DFT results

Pb$_{2}$PdMoO$_{6}$ (space group P2$_{1}$/m)
functional: r2SCAN+rVV10
net magnetic moment μ: 0.00 μB/atom

Cu2HgMnSe4 (space group I-42m)
functional: r2SCAN
net magnetic moment μ: 0.38 μB/atom